DFT results

formula; symmetry; theory; remark; result
MnRuAuAl; F4̄3m, #216; GGA-PBEsol; -; "volume of the unit cell (16 atoms) 227.6 Å³; volume per atom 14.22 Å³"
NpPt2Ge2; I4/mmm; rVV10; "not the ground state; doubtful: it relaxed to a cell whose proportions differ from the given one's by over 8%"; "unit-cell volume (Z = 2) 196.1 Å³; volume per atom 19.61 Å³"
AgGa₃As₂S₂; P4̄m2, #115; PET-MAD-S 1.6 (machine-learned potential); -; "cell volume 178.7 Å³; number of atoms in the cell 8"
Ca₅NbO₆; C2/m, #12; SevenNet-l3i5 (machine-learned potential); -; unit cell volume (Z = 2) 325.1 Å³